crystal, symmetry, functional, volume of the unit cell [Å³], number of atoms in the cell, volume per atom [Å³]
KLaO₂, "P6₃/mmc, #194", r2SCAN, 149.4, 8, 18.67